Calculated properties

Calculations on ZrHfB<sub>4</sub> (Pmmm) with r2SCAN meta-GGA yield a lowest ω<sub>opt</sub>(Γ) (< 0 if imaginary) of 198.3 cm-1, a direction-averaged CLTE at 300 K of 4.828 10⁻⁶/K, a Gruneisen gamma at 300 K of 1.378, a C<sub>p</sub>(300 K) of 96.84 J/(mol K) and an absolute entropy at 298.15 K of 77.46 J/(mol K).

With r2SCAN meta-GGA, we obtain for Sc6SeO12 (R-3) a vib. entropy (50 K) of 8 J/(mol K), a vib. entropy (100 K) of 49 J/(mol K), a vib. entropy (200 K) of 177 J/(mol K), a vib. entropy (298 K) of 298 J/(mol K), a vib. entropy (600 K) of 578 J/(mol K) and a vib. entropy (1000 K) of 806 J/(mol K).

Calculations on Al<sub>2</sub>PdIr<sub>2</sub>FeTi<sub>2</sub> (P-4m2) ((001)-plane biaxial strain: +1%) with PBEsol+DMFT yield a γ<sub>el</sub> of 23.128 mJ/(mol K²).

Calculations on HfSc<sub>3</sub>Si<sub>8</sub> (Pmm2) with r2SCAN meta-GGA yield an energy above the convex hull of 48 meV/atom, a cohesive energy per atom of 5.18 eV per atom, a density of states at the Fermi level of 0.29 per eV per atom, a bare Sommerfeld coefficient of 8.2 mJ/(mol K²), a calculated density of 4.47 g/cm³ and a formation energy per atom including spin-orbit coupling of -0.529 eV per atom.

With PBEsol+DMFT, we obtain for CuAuNi<sub>2</sub>(110) (P4mm) (7.7 Å slab) a γ<sub>el</sub> of 53.84 mJ/(mol K²).

With PBEsol+DMFT, we obtain for Pd<sub>6</sub>ReMg (I4mm) a γ<sub>el</sub> of 14.304 mJ/(mol K²).

Calculations on Sc2RuIr (Fm-3m) with PET-OMAD-S (machine-learned potential) yield a lowest ω<sub>opt</sub>(Γ) (< 0 if imaginary) of 166.3 cm-1, a direction-averaged CLTE at 300 K of 8.958 10⁻⁶/K, a Gruneisen gamma at 300 K of 1.715, a C<sub>p</sub>(300 K) of 94.12 J/(mol K) and an absolute entropy at 298.15 K of 122.72 J/(mol K).

Calculations on CeIr2Ge2 (P4/nmm) with r2SCAN meta-GGA yield an energy above the convex hull of 0.0 meV/atom, a cohesive energy per atom of 6.05 eV per atom, a density of states at the Fermi level of 0.68 per eV per atom, a bare Sommerfeld coefficient of 7.95 mJ/(mol K²), a calculated density of 12.2 g/cm³ and a formation energy per atom including spin-orbit coupling of -0.848 eV per atom.